compound  space group  theory  result
orthorhombic Gd2 O5 Ti1  Pnma, No. 62  r2SCAN meta-GGA  electrons per atom (filled shells, O 2p) 4.9; band centre from the valence band top (filled shells, O 2p) -1.97 eV
trigonal Ag1 Ir1 O6 Sb1  P3̄1c, No. 163  r2SCAN meta-GGA  electrons per atom (filled shells, Ag 4d) 9.6; band centre from the Fermi level (filled shells, Ag 4d) -2.18 eV; electrons per atom (filled shells, Ir 5d) 6.2; band centre from the Fermi level (filled shells, Ir 5d) -4.85 eV; electrons per atom (filled shells, Sb 5s) 0.8; band centre from the Fermi level (filled shells, Sb 5s) -8.69 eV
trigonal Ce1 Co1 F6 K1  P3̄1c, No. 163  r2SCAN+U  electrons per atom (filled shells, K 3p) 6.0; band centre from the valence band top (filled shells, K 3p) -13.18 eV; electrons per atom (filled shells, Ce 5d) 0.9; band centre from the valence band top (filled shells, Ce 5d) -6.01 eV; electrons per atom (filled shells, Ce 4f) 1.2; band centre from the valence band top (filled shells, Ce 4f) -0.42 eV
tetragonal Ca2 Mg1 Pt4 Si3  P4̄m2, No. 115  r2SCAN meta-GGA  electrons per atom (filled shells, Pt 5d) 9.1; band centre from the Fermi level (filled shells, Pt 5d) -4.09 eV; electrons per atom (filled shells, Si 3p) 3.2; band centre from the Fermi level (filled shells, Si 3p) -3.93 eV
rock-salt yttrium monoselenide  Fm3̄m, No. 225  r2SCAN meta-GGA  electrons per atom (filled shells, Y 4d) 2.2; electrons per atom (filled shells, Se 4p) 4.6; band centre from the Fermi level (filled shells, Se 4p) -5.33 eV
triclinic C₄H₉N₃O₆  P1, No. 1  r2SCAN+rVV10  electrons per atom (filled shells, C 2p) 2.3; band centre from the valence band top (filled shells, C 2p) -5.20 eV; electrons per atom (filled shells, H 1s) 0.5; band centre from the valence band top (filled shells, H 1s) -6.33 eV; electrons per atom (filled shells, O 2p) 4.6; band centre from the valence band top (filled shells, O 2p) -3.04 eV
C15H15N3OS  P-1  r2SCAN+rVV10  electrons per atom (filled shells, N 2p) 3.5; band centre from the valence band top (filled shells, N 2p) -6.01 eV; electrons per atom (filled shells, S 3p) 4.4; band centre from the valence band top (filled shells, S 3p) -1.35 eV
rhombohedral Cu3 Ni1  R3̄m, No. 166  r2SCAN meta-GGA  electrons per atom (filled shells, Ni 3d) 9.0; band centre from the Fermi level (filled shells, Ni 3d) -1.43 eV; electrons per atom (filled shells, Cu 3d) 9.8; band centre from the Fermi level (filled shells, Cu 3d) -3.00 eV
triclinic C₁₁H₁₆N₂O₆Zn  P1, No. 1  r2SCAN+rVV10  electrons per atom (filled shells, N 2p) 3.7; band centre from the valence band top (filled shells, N 2p) -4.17 eV; electrons per atom (filled shells, H 1s) 0.6; band centre from the valence band top (filled shells, H 1s) -5.38 eV; electrons per atom (filled shells, Zn 3d) 10; band centre from the valence band top (filled shells, Zn 3d) -3.94 eV
EuYTl2  P4/mmm  r2SCAN meta-GGA  electrons per atom (filled shells, Eu 5d) 1.5; band centre from the Fermi level (filled shells, Eu 5d) -2.70 eV; electrons per atom (filled shells, Eu 4f) 6.9; band centre from the Fermi level (filled shells, Eu 4f) -0.49 eV; electrons per atom (filled shells, Y 4d) 1.9; band centre from the Fermi level (filled shells, Y 4d) -2.09 eV
cubic germanium diphosphide  Pa3̄, No. 205  r2SCAN meta-GGA  electrons per atom (filled shells, Ge 4s) 1.4; band centre from the Fermi level (filled shells, Ge 4s) -9.21 eV; electrons per atom (filled shells, Ge 4p) 2.4; band centre from the Fermi level (filled shells, Ge 4p) -5.49 eV; electrons per atom (filled shells, P 3p) 3.5; band centre from the Fermi level (filled shells, P 3p) -4.05 eV
C15H17N3O  P-1  r2SCAN+rVV10  electrons per atom (filled shells, C 2p) 2.8; band centre from the valence band top (filled shells, C 2p) -4.99 eV; electrons per atom (filled shells, H 1s) 0.7; band centre from the valence band top (filled shells, H 1s) -5.48 eV; electrons per atom (filled shells, O 2p) 4.6; band centre from the valence band top (filled shells, O 2p) -3.74 eV
trigonal Au2 C1 Mn4 N1  P3̄m1, No. 164  r2SCAN meta-GGA  electrons per atom (filled shells, Mn 3d) 5.5; band centre from the Fermi level (filled shells, Mn 3d) -3.28 eV; electrons per atom (filled shells, Au 5d) 9.7; band centre from the Fermi level (filled shells, Au 5d) -4.89 eV; electrons per atom (filled shells, C 2p) 3.6; band centre from the Fermi level (filled shells, C 2p) -4.33 eV
trigonal Ba1 Ge1 O6 Pt1  P312, No. 149  r2SCAN meta-GGA  electrons per atom (filled shells, Ge 4p) 0.9; band centre from the valence band top (filled shells, Ge 4p) -4.75 eV; electrons per atom (filled shells, O 2p) 4.9; band centre from the valence band top (filled shells, O 2p) -2.97 eV
orthorhombic S3 Se1 Sn3  Cmcm, No. 63  r2SCAN+rVV10  electrons per atom (filled shells, Sn 5s) 1.7; band centre from the Fermi level (filled shells, Sn 5s) -6.35 eV; electrons per atom (filled shells, Sn 5p) 1.8; electrons per atom (filled shells, Se 4p) 4.5; band centre from the Fermi level (filled shells, Se 4p) -2.48 eV; electrons per atom (filled shells, S 3p) 4.6
Ba2InO4  I4/mmm  r2SCAN meta-GGA  electrons per atom (filled shells, Ba 5p) 5.9; band centre from the Fermi level (filled shells, Ba 5p) -10.52 eV; electrons per atom (filled shells, In 5s) 0.5; band centre from the Fermi level (filled shells, In 5s) -4.89 eV; electrons per atom (filled shells, In 5p) 0.7; band centre from the Fermi level (filled shells, In 5p) -2.82 eV
La6InSe5  C2/m  r2SCAN+rVV10  electrons per atom (filled shells, La 5d) 2.1; electrons per atom (filled shells, La 4f) 0.2; band centre from the Fermi level (filled shells, La 4f) -2.18 eV; electrons per atom (filled shells, In 5s) 1.2; band centre from the Fermi level (filled shells, In 5s) -5.12 eV; electrons per atom (filled shells, In 5p) 2.2
orthorhombic Al1 O5 Ti2  Cmcm, No. 63  r2SCAN+U  electrons per atom (filled shells, Al 3p) 0.6; band centre from the valence band top (filled shells, Al 3p) -6.97 eV; electrons per atom (filled shells, Ti 3d) 2.0; band centre from the valence band top (filled shells, Ti 3d) -5.15 eV; electrons per atom (filled shells, O 2p) 5.0; band centre from the valence band top (filled shells, O 2p) -5.65 eV
hexagonal Bi3 In1 Zr5  P6₃/mcm, No. 193  r2SCAN meta-GGA  electrons per atom (filled shells, Bi 6s) 1.6; band centre from the Fermi level (filled shells, Bi 6s) -11.92 eV; electrons per atom (filled shells, Bi 6p) 3.5; band centre from the Fermi level (filled shells, Bi 6p) -3.73 eV
orthorhombic Ga1 In2 Mg8  Immm, No. 71  r2SCAN meta-GGA  electrons per atom (filled shells, Ga 4p) 3.9; band centre from the Fermi level (filled shells, Ga 4p) -2.53 eV
monoclinic As1 La4 Se1 Te2  P2/m, No. 10  r2SCAN+rVV10  electrons per atom (filled shells, La 5d) 2.1; electrons per atom (filled shells, La 4f) 0.2; band centre from the Fermi level (filled shells, La 4f) -2.23 eV; electrons per atom (filled shells, As 4s) 1.4; band centre from the Fermi level (filled shells, As 4s) -10.71 eV; electrons per atom (filled shells, As 4p) 3.7
tetragonal ordered NiIn₀.₅Ga₀.₅  P4/mmm, No. 123  r2SCAN meta-GGA  electrons per atom (filled shells, Ni 3d) 9.0; band centre from the Fermi level (filled shells, Ni 3d) -1.93 eV; electrons per atom (filled shells, In 5s) 1.0; band centre from the Fermi level (filled shells, In 5s) -6.89 eV; electrons per atom (filled shells, In 5p) 2.3; band centre from the Fermi level (filled shells, In 5p) -4.33 eV
tetragonal B1 Ge1 Nb4  P4/mcc, No. 124  r2SCAN meta-GGA  electrons per atom (filled shells, B 2p) 2.5; band centre from the Fermi level (filled shells, B 2p) -3.16 eV
orthorhombic Ag1 Bi3  Imm2, No. 44  r2SCAN+rVV10  electrons per atom (filled shells, Ag 4d) 9.8; band centre from the Fermi level (filled shells, Ag 4d) -5.16 eV; electrons per atom (filled shells, Bi 6s) 1.9; band centre from the Fermi level (filled shells, Bi 6s) -10.92 eV; electrons per atom (filled shells, Bi 6p) 3.2; band centre from the Fermi level (filled shells, Bi 6p) -2.82 eV
tetragonal Al1 Au1 Ba1 In2  I4mm, No. 107  r2SCAN meta-GGA  electrons per atom (filled shells, Ba 5p) 6.0; band centre from the Fermi level (filled shells, Ba 5p) -13.59 eV; electrons per atom (filled shells, Au 5d) 9.6; band centre from the Fermi level (filled shells, Au 5d) -4.80 eV; electrons per atom (filled shells, In 5s) 1.2; band centre from the Fermi level (filled shells, In 5s) -5.38 eV
TiNbInC  P-6m2  r2SCAN meta-GGA  electrons per atom (filled shells, In 5p) 2.2; band centre from the Fermi level (filled shells, In 5p) -3.13 eV; electrons per atom (filled shells, C 2p) 3.2; band centre from the Fermi level (filled shells, C 2p) -4.08 eV
monoclinic Bi5 Co2 Hf4  P2/m, No. 10  r2SCAN+rVV10  electrons per atom (filled shells, Hf 5d) 3.0; band centre from the Fermi level (filled shells, Hf 5d) -2.57 eV; electrons per atom (filled shells, Co 3d) 7.9; band centre from the Fermi level (filled shells, Co 3d) -2.26 eV; electrons per atom (filled shells, Bi 6s) 1.8; band centre from the Fermi level (filled shells, Bi 6s) -10.92 eV
orthorhombic Cr2 O6 V1  Pbcn, No. 60  r2SCAN+U  electrons per atom (filled shells, Cr 3d) 4.0; band centre from the Fermi level (filled shells, Cr 3d) -3.11 eV; electrons per atom (filled shells, V 3d) 2.8; band centre from the Fermi level (filled shells, V 3d) -4.61 eV; electrons per atom (filled shells, O 2p) 4.8; band centre from the Fermi level (filled shells, O 2p) -3.94 eV
Hf6PdGe2  P-62m  r2SCAN meta-GGA  electrons per atom (filled shells, Hf 5d) 3.0; band centre from the Fermi level (filled shells, Hf 5d) -1.80 eV; electrons per atom (filled shells, Pd 4d) 9.0; band centre from the Fermi level (filled shells, Pd 4d) -4.53 eV; electrons per atom (filled shells, Ge 4s) 1.3; band centre from the Fermi level (filled shells, Ge 4s) -8.97 eV
orthorhombic Au1 La3 N1  Cmcm, No. 63  r2SCAN+rVV10  electrons per atom (filled shells, La 5d) 2.0; band centre from the Fermi level (filled shells, La 5d) -1.80 eV; electrons per atom (filled shells, La 4f) 0.2; band centre from the Fermi level (filled shells, La 4f) -1.96 eV; electrons per atom (filled shells, Au 5d) 9.5; band centre from the Fermi level (filled shells, Au 5d) -4.87 eV
tetragonal Ag1 La1 Sn2  P4/nmm, No. 129  r2SCAN meta-GGA  electrons per atom (filled shells, La 5d) 2.3; band centre from the Fermi level (filled shells, La 5d) -2.02 eV; electrons per atom (filled shells, La 4f) 0.1; band centre from the Fermi level (filled shells, La 4f) -1.47 eV; electrons per atom (filled shells, Ag 4d) 9.8; band centre from the Fermi level (filled shells, Ag 4d) -4.97 eV
YMgRh4In2  P4/mmm  r2SCAN meta-GGA  electrons per atom (filled shells, Y 4d) 2.1; band centre from the Fermi level (filled shells, Y 4d) -2.81 eV; electrons per atom (filled shells, Rh 4d) 8.5; band centre from the Fermi level (filled shells, Rh 4d) -2.11 eV; electrons per atom (filled shells, In 5s) 1.1; band centre from the Fermi level (filled shells, In 5s) -6.30 eV